Calculated properties

Compound	Space group	Method	Remark	E − E(F-43m ordering) [meV atom⁻¹]
TiCoNiAl	P4/nmm	DFT-HSE06	doubtful: it includes the strain energy of another functional's geometry	340.6